Computed values

[hybrid DFT (HSE06)] Ge, interstitial H atom next to a lattice vacancy (H_i–v_Ge) (remark: another spin is within 0.1 eV): net spin moment (charge -1) = 0 μB
[DFT (r2SCAN)] Be2Si2As3P [#5]: mean linear thermal expansion (100 K) = 0.9 ppm/K, mean linear thermal expansion (200 K) = 3.5 ppm/K, mean linear thermal expansion (300 K) = 5.1 ppm/K, mean linear thermal expansion (400 K) = 6.0 ppm/K, mean linear thermal expansion (500 K) = 6.4 ppm/K, mean linear thermal expansion (700 K) = 6.8 ppm/K
[hybrid DFT (HSE06)] Yb2Pd2In [#127], Pb-for-In substitution (PbIn), substituted fraction x = 1/6 (remark: doubtful): density of states within about 0.4 eV of the Fermi level = 0.390 states/eV per atom
[hybrid DFT (HSE06)] MgPb2ZnS4 [#82], at a pressure of 2 GPa: calculated band gap = 2.01 eV
[hybrid DFT (HSE06)] RbTlCdBr4 [P21/m]: calculated least direct gap = 4.64 eV, calculated band gap with spin-orbit coupling = 4.37 eV, calculated least direct gap with spin-orbit coupling = 4.49 eV
[PBEsol+DMFT] Fe5Al8 [I-43m], Cd substituting for Al (12-fold site), 1 in 16: largest lasting moment of a d shell in the paramagnet = 1.471 μB, largest instantaneous moment of a d shell = 2.131 μB
[PBE0] AlN, Ti-for-Al substitution next to a Hf-for-Al substitution (TiAl–HfAl) (remark: at or just beyond a band edge in HSE06): transition level above valence band (-1/-2) = 6.07 eV, transition level below conduction band (-1/-2) = 0.25 eV
[DFT (r2SCAN)] Tb3CuAl3Ge2 [#189]: reflectance (450 nm) = 56 %, reflectance (550 nm) = 51 %, reflectance (633 nm) = 56 %, reflectance (650 nm) = 56 %
[DFT (r2SCAN)] Sc3CoCu2 [#65]: lattice constant a = 4.552 Å, lattice constant b = 13.63 Å, lattice constant c = 3.190 Å
[hybrid DFT (HSE06)] C6H10N6O4 [P-1]: calculated band gap = 5.63 eV
[DFT (r2SCAN)] MoNi14Rh [#38]: resistivity times mean free path along worst axis = 18.4 ×10⁻¹⁶ Ω m², spin polarisation of current = 9 %
[r2SCAN + SOC] LaLuO3 [#167], valence-band holes: Seebeck coefficient at 600 K (doping 1e+18 per cm³) = 739 μV/K, Seebeck coefficient at 600 K (doping 1e+19 per cm³) = 541 μV/K, Seebeck coefficient at 600 K (doping 1e+20 per cm³) = 349 μV/K, Seebeck coefficient at 600 K (doping 1e+21 per cm³) = 181 μV/K
[DFT (PBEsol)] NiAuSb4 [#123] (remark: doubtful: two programs disagree under PBEsol): extinction coefficient at 589 nm = 4.536
[r2SCAN+rVV10] La2TeS [#166]: mean Bader charge (La) = 1.50 e, mean Bader charge (Te) = -1.36 e, mean Bader charge (S) = -1.65 e
[DFT (r2SCAN)] CaPtInGa [Cmc21]: volume = 20.8 Å³ per atom
[DFT (r2SCAN)] Na15Sn4ReO18F2 [#3]: electronic permittivity by r2SCAN = 3.18
[DFT (r2SCAN)] PdPt4Zn [#2]: states at Fermi level with spin-orbit coupling = 1.05 per eV per atom
[DFT (r2SCAN)] Ba2In2Ge [#12]: nearest neighbours (In–Ge) = 2.73 Å, nearest neighbours (Ba–In) = 3.44 Å, nearest neighbours (Ba–Ge) = 3.47 Å
[r2SCAN+rVV10] C16H17IN2O3 [#2]: hole mass (at 18° from [1−10]) = 7.6 m_e, hole mass (at 25° from [101]) = 26 m_e, hole mass (at 10° from [11−1]) = 48 m_e
[r2SCAN+rVV10] mullite-type Bi2Al4O9(001)/tetragonal BaTiO3(100), coincidence cell 4: work of separation = 0.974 J/m², shortest distance across = 1.99 Å, interface dipole = -0.840 eV
[DFT (r2SCAN)] CsKPdF6 [#156]: volume = 17.4 Å³ per atom
[DFT (r2SCAN)] CaHAsO4 [#13]: mean electron mass = 0.49 electron masses
[DFT (r2SCAN)] Sc8CO3N4 [#166]: states at the Fermi level = 0.17 per eV per atom
[DFT (r2SCAN)] HoRh2 [#227]: electrons per atom (filled shells, Ho 5d) = 2.0, band centre from the Fermi level (filled shells, Ho 5d) = -2.66 eV, electrons per atom (filled shells, Rh 4d) = 8.3, band centre from the Fermi level (filled shells, Rh 4d) = -2.65 eV